Simulation summary

Within Boltzmann equation in r2SCAN, MgZr(BO3)2 [R-3, No. 148] (temperature: 300) is found to have a directionally averaged lattice contribution to the thermal conductivity at 300 K (DFT, r2SCAN) of 9.1 W m⁻¹ K⁻¹, a lattice contribution to the thermal conductivity along the least conducting axis at 300 K, calculated by solving the BTE with the r²SCAN functional of 7.76 W m⁻¹ K⁻¹, a lattice thermal conductivity anisotropy ratio κ_max/κ_min at 300 K (BTE, r2SCAN) of 1.26, a r2SCAN BTE mode-averaged phonon linewidth normalized by frequency at 300 K of 1.26 % and a wave-like tunneling fraction of the lattice thermal conductivity at 300 K from the Boltzmann transport equation with r2SCAN of 3.19 %. Within Boltzmann equation in r2SCAN, Na3VOS3 [Cmc21, No. 36] (temperature: 300) is found to have a directionally averaged lattice contribution to the thermal conductivity at 300 K (DFT, r2SCAN) of 1.4 W m⁻¹ K⁻¹, a lattice contribution to the thermal conductivity along the least conducting axis at 300 K, calculated by solving the BTE with the r²SCAN functional of 1.23 W m⁻¹ K⁻¹, a lattice thermal conductivity anisotropy ratio κ_max/κ_min at 300 K (BTE, r2SCAN) of 1.31, a r2SCAN BTE mode-averaged phonon linewidth normalized by frequency at 300 K of 5.62 % and a wave-like tunneling fraction of the lattice thermal conductivity at 300 K from the Boltzmann transport equation with r2SCAN of 18.69 %.